ilmenite-type NiMnO3, start: r²SCAN / spin-polarised G0W0@r²SCAN (with r²SCAN+U's spin-orbit coupling added) / QP gap Eg (G0W0/r2SCAN, with spin-orbit interaction): 2.41 eV / energy separation between spin-up and spin-down conduction band minima from single-shot GW on r2SCAN with SOC: 0.11 eV / energy of the lowest unoccupied d level above the conduction band minimum (G0W0 on r2SCAN, with SOC): 0.00 eV
Mn3Ga2O8 in C2/m, #12, start: r²SCAN / spin-polarised G0W0@r²SCAN (with PBEsol+U's spin-orbit coupling added) / QP gap Eg (G0W0/r2SCAN, with spin-orbit interaction): 2.69 eV / energy separation between spin-up and spin-down conduction band minima from single-shot GW on r2SCAN with SOC: 0.00 eV / energy of the lowest unoccupied d level above the conduction band minimum (G0W0 on r2SCAN, with SOC): 0.00 eV